Cu₃Ag (No. 12) by r2SCAN → maximum ρλ over the transport axes 9.09 ×10⁻¹⁶ Ω m²
Ti₃Ni₂Rh (No. 123) by r2SCAN → maximum ρλ over the transport axes 48.2 ×10⁻¹⁶ Ω m², current spin polarization -7 %
Y₂MgSi₂ (No. 127) by r2SCAN → maximum ρλ over the transport axes 46.2 ×10⁻¹⁶ Ω m²
Ba₆MgAl (No. 139) by r2SCAN → maximum ρλ over the transport axes 261 ×10⁻¹⁶ Ω m²
Ag₃Au₂Ga (No. 25) by r2SCAN → maximum ρλ over the transport axes 15.6 ×10⁻¹⁶ Ω m²
Ir₂Cu₂Zn₅ (No. 2) by r2SCAN → maximum ρλ over the transport axes 23.2 ×10⁻¹⁶ Ω m²
TiSiTe (P4/nmm) by r2SCAN+rVV10 → maximum ρλ over the transport axes 125 ×10⁻¹⁶ Ω m²
Y4CoRh3 (P4/mmm) by r2SCAN → maximum ρλ over the transport axes 26.1 ×10⁻¹⁶ Ω m², current spin polarization 31 %